r²SCAN predicts that L12 PtPd₃ has a unscreened plasma energy of free electrons of 7.15 eV, a plasmonic quality −ε1/ε2 at 633 nm of 1.0, a sunlight absorbed by an opaque piece of 23 %, a daylight through a 10 nm film of 20 % and a mean interband ε2 from 800 to 2500 nm of 46.

r²SCAN gives monoclinic Sn₃GaIr₂Ba₂ [Cm] a unscreened plasma energy of free electrons of 3.34 eV, a least unscreened plasma energy over polarisations of 2.24 eV, a lowest plasmon of 12.02 eV, a plasmonic quality −ε1/ε2 at 633 nm of 0.07, a sunlight absorbed by an opaque piece of 48 % and a daylight through a 10 nm film of 40 %.

r²SCAN predicts that tetragonal Hf₃ScAs₄ [I4/mmm] has a unscreened plasma energy of free electrons of 5.32 eV, a least unscreened plasma energy over polarisations of 3.89 eV, a lowest plasmon of 19.12 eV, a sunlight absorbed by an opaque piece of 47 %, a daylight through a 10 nm film of 42 % and a width of hyperbolic range of 0.00 eV.

r²SCAN gives CaNiCu [Cm] a unscreened plasma energy of free electrons of 3.99 eV, a least unscreened plasma energy over polarisations of 2.98 eV, a lowest plasmon of 8.17 eV, a plasmonic quality −ε1/ε2 at 633 nm of 0.39, a sunlight absorbed by an opaque piece of 42 % and a daylight through a 10 nm film of 33 %.

r²SCAN predicts that RuPtGaAl [F-43m] has a unscreened plasma energy of free electrons of 4.57 eV, a lowest plasmon of 19.98 eV, a sunlight absorbed by an opaque piece of 49 %, a daylight through a 10 nm film of 31 % and a mean interband ε2 from 800 to 2500 nm of 23.

r²SCAN predicts that orthorhombic Sn₃In₂Sr₃ [Cmcm] has a unscreened plasma energy of free electrons of 1.91 eV, a least unscreened plasma energy over polarisations of 1.76 eV, a lowest plasmon of 11.51 eV, a sunlight absorbed by an opaque piece of 47 %, a daylight through a 10 nm film of 18 % and a width of hyperbolic range of 0.00 eV.

r²SCAN gives PtIn2 [Fm-3m] a unscreened plasma energy of free electrons of 7.96 eV, a lowest plasmon of 12.91 eV, a plasmonic quality −ε1/ε2 at 633 nm of 2.2, a sunlight absorbed by an opaque piece of 24 %, a daylight through a 10 nm film of 53 % and a mean interband ε2 from 800 to 2500 nm of 20.

r²SCAN predicts that triclinic Au₅Ag₂Mg₂ [P-1] has a unscreened plasma energy of free electrons of 6.98 eV, a least unscreened plasma energy over polarisations of 6.29 eV, a plasmonic quality −ε1/ε2 at 633 nm of 2.3, a sunlight absorbed by an opaque piece of 20 %, a daylight through a 10 nm film of 42 % and a width of hyperbolic range of 0.00 eV.